Computed values

Within r2SCAN meta-GGA, monoclinic silver barium yttrium sulfide (Ag5Ba2YS6) (space group C2/m) is found to have a total magnetic moment of 0.00 μB per formula unit.
Within r2SCAN+rVV10, marcasite-type OsTe2 is found to have a total magnetic moment of 0.00 μB per formula unit.
orthorhombic LiSr2AlC4N8 (space group Pbcn) was studied in r2SCANh, where its total magnetic moment equals 0.00 μB per formula unit.
orthorhombic strontium tantalum sulfide (SrTa2S4) (space group Imm2) was studied in r2SCAN meta-GGA, where its total magnetic moment equals 0.00 μB per formula unit.
rhombohedral Ca-Ni-Rh-Ga compound Ca5Ni6Rh6Ga7 (space group R-3m) was studied in r2SCAN meta-GGA, where its total magnetic moment equals 0.00 μB per formula unit.
Within r2SCAN meta-GGA, monoclinic gallium niobium oxide (Ga2Nb4O13) (space group C2/m) is found to have a total magnetic moment of 0.00 μB per formula unit.
hexagonal rubidium gold sulfide (RbAu3S2) (space group P63/mmc) was studied in r2SCAN+rVV10, where its total magnetic moment equals 0.00 μB per formula unit.
cubic ReAg3O4Te (space group P213) was studied in r2SCAN meta-GGA, where its total magnetic moment equals 0.00 μB per formula unit.
Within r2SCAN meta-GGA, monoclinic samarium aluminum germanide (Sm2AlGe6) (space group C2/m) (remark: 4f moments left out) is found to have a total magnetic moment of 0.00 μB per formula unit.
Within r2SCAN meta-GGA, orthorhombic WVAsP (space group Pmn21) is found to have a total magnetic moment of 0.00 μB per formula unit.
Within r2SCAN meta-GGA, monoclinic Ga2SrSbH2 (space group Cm) is found to have a total magnetic moment of 0.00 μB per formula unit.
Within r2SCAN meta-GGA, orthorhombic zirconium titanium silicide (ZrTiSi2) (space group Pmn21) is found to have a total magnetic moment of 0.00 μB per formula unit.
orthorhombic copper mercury palladium oxide (CuHgPdO4) (space group Imma) was studied in r2SCAN meta-GGA, where its total magnetic moment equals 0.00 μB per formula unit.
Within r2SCAN+D4, monoclinic Si6IBr (space group P2/m) is found to have a total magnetic moment of 0.00 μB per formula unit.
Pt5Ni (space group Cmmm) was studied in HSE06 hybrid DFT, where its total magnetic moment equals 2.67 μB per formula unit.
Within r2SCAN meta-GGA, hexagonal La-Gd-Cd compound LaGd3Cd12 (space group P-6m2) (remark: another spin order may be lower) is found to have a total magnetic moment of 22.44 μB per formula unit.